Calculated properties

| Formula | Symmetry | Method | K$_{0}$ [GPa] |
|---|---|---|---|
| Ca4Sn3Te7 | R-3m | r2SCAN+rVV10 | 43 |